Calculated properties

infinite-layer CaCuO2; DFT-r2SCAN; rms thermal displacement of Ca atoms parallel to c at 298 K: 0.076 Å; rms vibrational amplitude of calcium in a direction perpendicular to c at 298 K: 0.077 Å; rms thermal displacement of Cu atoms parallel to c at 298 K: 0.088 Å; rms vibrational amplitude of copper in a direction perpendicular to c at 298 K: 0.057 Å; rms thermal displacement of O atoms parallel to c at 298 K: 0.106 Å; rms vibrational amplitude of oxygen in a direction perpendicular to c at 298 K: 0.076 Å
ZnTe(100) covered by NdS(100); r²SCAN+rVV10 with HSE06 band edges (remark: this method failed a lab check: a barrier's change between two metals on one substrate; 4f levels left out); n-type barrier height: 0.787 eV; p-type barrier height: 1.25 eV
La3Ag2Ga (#123); DFT-r2SCAN; width of the photon-energy range with hyperbolic dispersion: 0.00 eV; average imaginary part of the interband relative permittivity (800–2500 nm): 38
Nb7B6C3 (Cmmm); DFT-r2SCAN; L* value: 82; a*: -4; CIE b*: 1; C*: 4
Cu8Si (#139); DFT-r2SCAN; relative increase in electrical resistivity with temperature at 300 K: 0.37 % per K; electrical resistivity at 77 K: 0.72 μΩ·cm; ρ_wire (8 nm, 300 K, best of three axes): 12 μΩ·cm; electronic mean free path λ at T = 300 K weighted by contribution to the current: 18 nm; Drude lifetime τD at T = 300 K: 18 fs; electronic thermal conductivity LσT at 300 K (Wiedemann–Franz): 150 W/m-K
CrB-type TiB; r²SCAN+rVV10; formation energy: -0.90 eV per atom; vs lab value: TiB (Pnma): formation enthalpy -160.25 kJ/mol (298 K)
YMnSi (#129); DFT (LDA); magnetic moment per atom: 0.61 μB/atom
Ba2Mg3CdSb4 (C222); DFT-PBEsol; K0: 38 GPa
SrClBr (#166), -1% biaxial strain parallel to (11-20); DFT-PBEsol; lowest zone-center optical phonon frequency (negative if imaginary): 59.18 cm⁻¹; average high-frequency dielectric constant: 3.239; long-wavelength index of refraction (isotropic average): 1.800
Sr2AsH (#14); r²SCAN+rVV10; G: 24.3 GPa; tensile modulus: 60.0 GPa; Poisson's ratio σ: 0.24; mass per unit volume: 4.05 g/cm3; bulk modulus −V(∂P/∂V): 36.3 GPa; universal anisotropic index: 0.44
Mn5Ti(PO4)6 (#1); r²SCAN+U shifted to the HSE06 gap; long-wavelength refractive index: 1.94; electronic dielectric constant: 3.75; optical constant n at 589 nm: 2.40; zero-frequency electronic birefringence Δn(0): 0.066; Δn(589 nm): 0.616; direct absorption onset at α = 1 μm⁻¹: 2.06 eV
thortveitite-type In2Si2O7; DFT-r2SCAN; G: 69 GPa; tensile modulus: 182 GPa
Rb3AsCl7 (#127); r²SCAN+rVV10; As-site Vzz: -2.19 ×10²¹ V/m²; (Vxx − Vyy)/Vzz at the As site: 0.01; As quadrupolar coupling magnitude: 16.5 MHz; highest-frequency As NQR line: 8.24 MHz
BaBiO3 (#148); DFT-r2SCAN; formation energy: -1.86 eV per atom
ZnSiAs2(100)/ZnGeN2(010); r²SCAN+rVV10; work per unit area to separate the interface into two free surfaces: 1.16 J/m²; shortest distance across the interface: 1.90 Å; dipole-induced potential shift at the interface: 0.28 eV
C18H17NO3S (#2); DFT-HSE06; calculated band gap: 2.97 eV
Ba2Ni7F18 (#2); r²SCAN+U and HSE06; highest longitudinal-optic (LO) polar mode frequency: 550 cm⁻¹
La4InSi3 (#25); DFT-r2SCAN; G: 38.8 GPa; tensile modulus: 96.8 GPa; Poisson's ratio σ: 0.25; mass per unit volume: 5.65 g/cm3; bulk modulus −V(∂P/∂V): 63.6 GPa; universal anisotropic index: 0.43
InSiS3 (#148); derived from DFT (r²SCAN); band gap of the r2SCAN starting point for G0W0: 2.02 eV
CaRe2O8 (P-3); r²SCAN0; cell volume per atom: 16.4 Å³ per atom
CaCr4C4 (I4/m); DFT-r2SCAN; K0: 188 GPa
NaFe2Br6 (#5); r²SCAN+U+rVV10; distance to the convex hull: 69 meV/atom; mass per unit volume: 3.73 g/cm3
TiPoO4 (#13); r²SCANh; formation energy: -2.20 eV per atom
B6Co65Fe23Zr6 metallic glass; DFT-r2SCAN (remark: a learned potential made the glass); dens.: 8.23 g/cm3
YAlS3 (1 1 0) surface (#62); DFT-r2SCAN; surface energy γ: 0.75 J/m²
ScB12 (#225); DFT-r2SCAN; 11 component of the elastic stiffness tensor in Voigt notation: 415 GPa; 12 component of the elastic stiffness tensor in Voigt notation: 129 GPa; 44 component of the elastic stiffness tensor in Voigt notation: 254 GPa
Sc6SnSe5 (#12); DFT-r2SCAN; Sc–Se nearest-neighbor distance: 2.73 Å; Sc–Sn nearest-neighbor distance: 2.81 Å
NiTiO3 (#155), biaxially strained by -4.5% in the (0001) plane, cell otherwise fixed; PBEsol+DMFT (remark: not the ground state); largest persistent d-electron local moment in the paramagnet: 1.804 μB; largest instantaneous d-electron local moment: 1.865 μB
CaAu2Bi (Amm2); DFT-r2SCAN; 5d-projected electron count per Au site in the occupied bands: 9.8; EF-referenced center of mass of the occupied Au 5d partial DOS: -4.71 eV; 6s-projected electron count per Bi site in the occupied bands: 1.9; EF-referenced center of mass of the occupied Bi 6s partial DOS: -11.07 eV; 6p-projected electron count per Bi site in the occupied bands: 3.6; EF-referenced center of mass of the occupied Bi 6p partial DOS: -3.07 eV
La2CuAl2 (#12); DFT-r2SCAN; 44 component of the elastic stiffness tensor in Voigt notation: 29.5 GPa; 55 component of the elastic stiffness tensor in Voigt notation: 14.5 GPa; 66 component of the elastic stiffness tensor in Voigt notation: 25.9 GPa; 15 component of the elastic stiffness tensor in Voigt notation: 12.3 GPa; 25 component of the elastic stiffness tensor in Voigt notation: 4.8 GPa; 35 component of the elastic stiffness tensor in Voigt notation: 21.2 GPa
CuCd2GaTe4 (I-42m), (110) surface, ending in CuGaTe2 over Cd2Te2, from the bulk band edges; DFT-HSE06; VBM depth below vacuum: 5.42 eV
KY3F10 (#225); r²SCAN0; electronic dielectric constant: 2.21; frequency of the softest optical mode at the Brillouin-zone center: 68 cm⁻¹; highest optical phonon frequency for q → 0 including the nonanalytic term: 567 cm⁻¹